Simulation summary

We ran r2SCAN+rVV10 on amorphous Ta0.75Zr0.25Ox (remark: a learned potential made the glass) and found that its density is 7.118 g/cm3, its Young's modulus is 93.500 GPa, its mean cation coordination number is 5.847, its bond length (mean) is 2.008 Å and its formation energy per atom is -3.158 eV/atom.

We ran r²SCAN on AgScSeS (R3m) and found that its highest linear electro-optical (Pockels) coefficient is 2.57 pm/V, its maximum electro-optic figure of merit n³r is 58.6 pm/V and its max. EO figure of merit n³r/ε_r (ε_r parallel to the field) is 2.99 pm/V.

When LaYAs2 (P4/mmm) is calculated with r2SCAN+rVV10, the number of electrons in occupied 4p states per As atom is 4.0 and the normalized first moment of the occupied As 4p projected density of states about E_F is -1.92 eV.

When Ti3Ta4Nb4 (C2/m) is calculated with r²SCAN, the 400–700 nm absorption cross section per volume of a sphere in water in the small-particle limit is 16 μm²/μm³ and the 700–1350 nm absorption cross section per volume of a sphere in water in the small-particle limit is 3.6 μm²/μm³.

We ran r²SCAN on Sr2Pt3AgGa4 (P-4m2) and found that its ħω_p is 4.32 eV, its root mean square (RMS) electron velocity on the Fermi surface is 5.50 ×10⁵ m/s, its resistivity–mean free path product (ρλ) is 15.0 ×10⁻¹⁶ Ω m², its smallest intraband plasma frequency is 3.16 eV, its maximum plasma frequency is 4.80 eV and its ρλ product along the best axis is 11.9 ×10⁻¹⁶ Ω m².

We ran HSE on interstitial potassium (K_i) diffusion in gallium antimonide (GaSb) (zinc-blende, +1 charge state) and found that its migration energy barrier for 3D percolation is 1.49 eV.

When HfCuGaAl (Pmmm) is calculated with HSE12s, the density of electronic states g(E) within roughly 0.2 eV on either side of the Fermi level is 0.244 states/eV per atom and the avg. Fermi velocity v_F is 8.382 10⁵ m/s.

We ran r²SCAN on FeCoP6 (C2/m) and found that its average atomic basin volume of iron from Bader analysis is 10.1 Å^3, its average atomic basin volume of cobalt from Bader analysis is 10.4 Å^3 and its average atomic basin volume of phosphorus from Bader analysis is 15.8 Å^3.